Computed values

[r2SCAN with HSE06 band edges] KBOF2 in P21/c, F on O's site, site 4e at 0.2 0.14 0.3: zero-phonon line for hole capture in charge state -1 = 5.52 eV
[r2SCAN with HSE06 band edges] GaNi₂SbTi₂ in I-42d, no. 122, Ti vacancy defect (Vac_Ti) (remark: further charges may be stable): zero-phonon line for hole capture in charge state -1 = 0.39 eV, Franck–Condon shift for hole capture at charge -1 = 0.07 eV, PL peak position for radiative hole capture by the -1 charge state = 0.33 eV, emission bandwidth at 300 K for hole capture by a center of charge -1 = 0.14 eV
[r2SCAN+rVV10 with HSE06 band edges] germanium disulfide in P4₂/nmc, no. 137, substitutional Yb impurity at the Ge site (Yb_Ge) (remark: further charges may be stable): zero-phonon energy for electron capture at a centre of charge 0 = 1.54 eV, reorganisation energy λ for electron capture by a centre of charge 0 = 0.19 eV, mean phonon energy Eph for capture of an electron by the 0 charge state = 27 meV, lower-bound Huang-Rhys factor for capture of an electron by the defect with charge 0 = 7.2, classical activation energy for non-radiative electron capture by a centre of charge 0 = 2.35 eV, PL band maximum ħω_max for radiative capture of a CBM electron in charge state 0 = 1.35 eV
[DFT-HSE06] ordered ZnSe₀.₇₅S₀.₂₅ in P-43m, no. 215, S interstitial (Sᵢ): zero-phonon energy for electron capture at a centre of charge +1 = 1.94 eV, mean phonon energy Eph for capture of an electron by the +1 charge state = 39 meV
[r2SCAN with HSE06 band edges] brannerite cadmium metavanadate, Cd vacancy defect (Va_Cd): zero-phonon energy for electron capture at a centre of charge +3 = 2.93 eV, PL band maximum ħω_max for radiative capture of a CBM electron in charge state +3 = 1.24 eV, emission linewidth at 300 K for electron capture by the +3 charge state = 0.73 eV
[r2SCAN with HSE06 band edges] monoclinic zirconia in P2₁/c, no. 14, O interstitial (Oᵢ): zero-phonon line for hole capture in charge state -1 = 2.66 eV, Franck–Condon shift for hole capture at charge -1 = 2.12 eV
[r2SCAN with HSE06 band edges] olivine magnesium orthogermanate, Mg vacancy defect (Vac_Mg), site 4a: 0 0 0: zero-phonon energy for electron capture at a centre of charge -1 = 2.85 eV, reorganisation energy λ for electron capture by a centre of charge -1 = 1.23 eV, mean phonon energy Eph for capture of an electron by the -1 charge state = 65 meV, lower-bound Huang-Rhys factor for capture of an electron by the defect with charge -1 = 18.9, classical activation energy for non-radiative electron capture by a centre of charge -1 = 0.54 eV, PL band maximum ħω_max for radiative capture of a CBM electron in charge state -1 = 1.62 eV
[r2SCAN with HSE06 band edges] K2NiF4-type dicalcium silicate, substitutional As impurity at the Si site (As_Si): zero-phonon line for hole capture in charge state -1 = 3.85 eV, Franck–Condon shift for hole capture at charge -1 = 1.26 eV, mean energy of the phonons coupled to hole capture by a centre of charge -1 = 90 meV, lower limit on the Huang–Rhys factor for hole capture by a center of charge -1 = 14.0, PL peak position for radiative hole capture by the -1 charge state = 2.59 eV
[r2SCAN with HSE06 band edges] normal spinel magnesium orthotitanate, Ti interstitial (Tiᵢ): zero-phonon energy for electron capture at a centre of charge +3 = 3.24 eV, reorganisation energy λ for electron capture by a centre of charge +3 = 1.17 eV, PL band maximum ħω_max for radiative capture of a CBM electron in charge state +3 = 2.07 eV, emission linewidth at 300 K for electron capture by the +3 charge state = 0.63 eV
[r2SCAN with HSE06 band edges] BiRuSe in P2₁/c, no. 14, Bi vacancy defect (Vac_Bi): zero-phonon line for hole capture in charge state -1 = 0.65 eV, Franck–Condon shift for hole capture at charge -1 = 0.06 eV, PL peak position for radiative hole capture by the -1 charge state = 0.59 eV, emission bandwidth at 300 K for hole capture by a center of charge -1 = 0.13 eV
[r2SCAN with HSE06 band edges] MgNa₄O₆Te in C2, no. 5, Na vacancy defect (Vac_Na), site 2a: 0 0 0 (remark: further charges may be stable): zero-phonon energy for electron capture at a centre of charge 0 = 2.92 eV, reorganisation energy λ for electron capture by a centre of charge 0 = 1.43 eV, mean phonon energy Eph for capture of an electron by the 0 charge state = 60 meV, lower-bound Huang-Rhys factor for capture of an electron by the defect with charge 0 = 23.9, classical activation energy for non-radiative electron capture by a centre of charge 0 = 0.38 eV, PL band maximum ħω_max for radiative capture of a CBM electron in charge state 0 = 1.48 eV
[r2SCAN with HSE06 band edges] paratellurite (tellurium dioxide), substitutional N impurity at the O site (N_O): zero-phonon energy for electron capture at a centre of charge 0 = 2.91 eV, reorganisation energy λ for electron capture by a centre of charge 0 = 1.05 eV, mean phonon energy Eph for capture of an electron by the 0 charge state = 44 meV, lower-bound Huang-Rhys factor for capture of an electron by the defect with charge 0 = 23.9, classical activation energy for non-radiative electron capture by a centre of charge 0 = 0.83 eV, PL band maximum ħω_max for radiative capture of a CBM electron in charge state 0 = 1.86 eV
[DD-RSH-CAM] monoclinic GaAlO3 in C2/m, Mg on Ga's site (remark: further charges may be stable): zero-phonon energy for electron capture at a centre of charge 0 = 4.61 eV, reorganisation energy λ for electron capture by a centre of charge 0 = 1.63 eV, mean phonon energy Eph for capture of an electron by the 0 charge state = 68 meV, lower-bound Huang-Rhys factor for capture of an electron by the defect with charge 0 = 23.8, classical activation energy for non-radiative electron capture by a centre of charge 0 = 1.37 eV, PL band maximum ħω_max for radiative capture of a CBM electron in charge state 0 = 2.99 eV
[r2SCAN with HSE06 band edges] K2Zr(BO3)2 in R-3m, Si on B's site (remark: further charges may be stable): zero-phonon line for hole capture in charge state -1 = 3.03 eV, Franck–Condon shift for hole capture at charge -1 = 1.71 eV, mean energy of the phonons coupled to hole capture by a centre of charge -1 = 91 meV, lower limit on the Huang–Rhys factor for hole capture by a center of charge -1 = 18.9, classical hole capture barrier (q = -1) = 0.26 eV, PL peak position for radiative hole capture by the -1 charge state = 1.33 eV
[r2SCAN+rVV10 with HSE06 band edges] CsGaSe3 in P21/c, I on Se's site, site 4e at 0.5 0.67 0.69 (remark: further charges may be stable): zero-phonon energy for electron capture at a centre of charge +1 = 1.42 eV, classical activation energy for non-radiative electron capture by a centre of charge +1 = 0.03 eV
[r2SCAN with HSE06 band edges] delafossite CuScO2 in R-3m, C on O's site: zero-phonon energy for electron capture at a centre of charge 0 = 1.86 eV, reorganisation energy λ for electron capture by a centre of charge 0 = 0.49 eV, mean phonon energy Eph for capture of an electron by the 0 charge state = 56 meV, lower-bound Huang-Rhys factor for capture of an electron by the defect with charge 0 = 8.7, classical activation energy for non-radiative electron capture by a centre of charge 0 = 0.96 eV, PL band maximum ħω_max for radiative capture of a CBM electron in charge state 0 = 1.37 eV
[r2SCAN with HSE06 band edges] AgF₆GaMg in P-31c, no. 163, Ag-on-Mg antisite (Ag_Mg) (remark: further charges may be stable): zero-phonon energy for electron capture at a centre of charge 0 = 2.90 eV, reorganisation energy λ for electron capture by a centre of charge 0 = 1.21 eV, mean phonon energy Eph for capture of an electron by the 0 charge state = 43 meV, classical activation energy for non-radiative electron capture by a centre of charge 0 = 0.58 eV, PL band maximum ħω_max for radiative capture of a CBM electron in charge state 0 = 1.68 eV, emission linewidth at 300 K for electron capture by the 0 charge state = 0.65 eV
[DD-RSH-CAM] zinc oxide, substitutional C impurity at the O site (C_O): zero-phonon energy for electron capture at a centre of charge +4 = 2.23 eV, classical activation energy for non-radiative electron capture by a centre of charge +4 = 0.22 eV
[r2SCAN with HSE06 band edges] chalcopyrite CdSiAs2 in I-42d, Si on As's site: zero-phonon energy for electron capture at a centre of charge 0 = 1.06 eV, reorganisation energy λ for electron capture by a centre of charge 0 = 0.12 eV, mean phonon energy Eph for capture of an electron by the 0 charge state = 31 meV, lower-bound Huang-Rhys factor for capture of an electron by the defect with charge 0 = 4.0, classical activation energy for non-radiative electron capture by a centre of charge 0 = 1.80 eV, PL band maximum ħω_max for radiative capture of a CBM electron in charge state 0 = 0.94 eV
[r2SCAN+rVV10 with HSE06 band edges] Ag₃NbS₂Se₂ in Cmm2, no. 35, S vacancy defect (Vac_S): zero-phonon line for hole capture in charge state -1 = 2.04 eV, Franck–Condon shift for hole capture at charge -1 = 0.14 eV, mean energy of the phonons coupled to hole capture by a centre of charge -1 = 25 meV, classical hole capture barrier (q = -1) = 6.57 eV, PL peak position for radiative hole capture by the -1 charge state = 1.90 eV, emission bandwidth at 300 K for hole capture by a center of charge -1 = 0.21 eV
[r2SCAN with HSE06 band edges] ordered Sn₀.₅Ge₀.₅O₂ in I4₁md, no. 109, Ge-on-Sn antisite (Ge_Sn): zero-phonon energy for electron capture at a centre of charge +1 = 2.68 eV, reorganisation energy λ for electron capture by a centre of charge +1 = 1.01 eV, mean phonon energy Eph for capture of an electron by the +1 charge state = 59 meV, lower-bound Huang-Rhys factor for capture of an electron by the defect with charge +1 = 17.0, classical activation energy for non-radiative electron capture by a centre of charge +1 = 0.69 eV, PL band maximum ħω_max for radiative capture of a CBM electron in charge state +1 = 1.67 eV
[r2SCAN with HSE06 band edges] Ba₄O₁₀PtTi₂ in Cmce, no. 64, Ba vacancy defect (Vac_Ba), frac. coords [0, 0.23, 0.1], Wyckoff symbol 8f (remark: further charges may be stable): zero-phonon energy for electron capture at a centre of charge -1 = 2.79 eV, reorganisation energy λ for electron capture by a centre of charge -1 = 0.78 eV, mean phonon energy Eph for capture of an electron by the -1 charge state = 68 meV, lower-bound Huang-Rhys factor for capture of an electron by the defect with charge -1 = 11.5, classical activation energy for non-radiative electron capture by a centre of charge -1 = 1.28 eV, PL band maximum ħω_max for radiative capture of a CBM electron in charge state -1 = 2.00 eV
[DD-RSH-CAM] rhombohedral barium titanate in R3m, no. 160, H interstitial defect (Hᵢ) (remark: further charges may be stable): zero-phonon line for hole capture in charge state 0 = 3.59 eV, Franck–Condon shift for hole capture at charge 0 = 0.97 eV, mean energy of the phonons coupled to hole capture by a centre of charge 0 = 82 meV, lower limit on the Huang–Rhys factor for hole capture by a center of charge 0 = 11.8, PL peak position for radiative hole capture by the 0 charge state = 2.63 eV
[r2SCAN+rVV10 with HSE06 band edges] CuGeInSe₄ in I-4, no. 82, Se vacancy defect (Vac_Se): zero-phonon line for hole capture in charge state -1 = 1.41 eV, Franck–Condon shift for hole capture at charge -1 = 0.28 eV, mean energy of the phonons coupled to hole capture by a centre of charge -1 = 16 meV, lower limit on the Huang–Rhys factor for hole capture by a center of charge -1 = 17.7, classical hole capture barrier (q = -1) = 1.16 eV, PL peak position for radiative hole capture by the -1 charge state = 1.13 eV
[r2SCAN with HSE06 band edges] xenotime erbium phosphate, substitutional Ca impurity at the Er site (Ca_Er) (remark: further charges may be stable): zero-phonon energy for electron capture at a centre of charge 0 = 6.88 eV, reorganisation energy λ for electron capture by a centre of charge 0 = 1.26 eV, mean phonon energy Eph for capture of an electron by the 0 charge state = 78 meV, lower-bound Huang-Rhys factor for capture of an electron by the defect with charge 0 = 16.2, classical activation energy for non-radiative electron capture by a centre of charge 0 = 6.28 eV, PL band maximum ħω_max for radiative capture of a CBM electron in charge state 0 = 5.62 eV
[r2SCAN with HSE06 band edges] SnTa2O6 in C2/c, Ta on Sn's site (remark: further charges may be stable): zero-phonon energy for electron capture at a centre of charge +3 = 1.75 eV, reorganisation energy λ for electron capture by a centre of charge +3 = 0.87 eV, mean phonon energy Eph for capture of an electron by the +3 charge state = 66 meV, lower-bound Huang-Rhys factor for capture of an electron by the defect with charge +3 = 13.2, classical activation energy for non-radiative electron capture by a centre of charge +3 = 0.23 eV, PL band maximum ħω_max for radiative capture of a CBM electron in charge state +3 = 0.89 eV
[r2SCAN with HSE06 band edges] Cu₂HgO₄ in I4₁/a, no. 88, O vacancy defect (Vac_O) (remark: further charges may be stable): zero-phonon energy for electron capture at a centre of charge +2 = 1.10 eV, reorganisation energy λ for electron capture by a centre of charge +2 = 0.11 eV, PL band maximum ħω_max for radiative capture of a CBM electron in charge state +2 = 0.99 eV, emission linewidth at 300 K for electron capture by the +2 charge state = 0.18 eV
[r2SCAN with HSE06 band edges] BaLa2PdO5 in P4/mbm, Mg on La's site (remark: further charges may be stable): zero-phonon energy for electron capture at a centre of charge 0 = 3.60 eV, reorganisation energy λ for electron capture by a centre of charge 0 = 0.74 eV, mean phonon energy Eph for capture of an electron by the 0 charge state = 64 meV, lower-bound Huang-Rhys factor for capture of an electron by the defect with charge 0 = 11.5, classical activation energy for non-radiative electron capture by a centre of charge 0 = 2.76 eV, PL band maximum ħω_max for radiative capture of a CBM electron in charge state 0 = 2.86 eV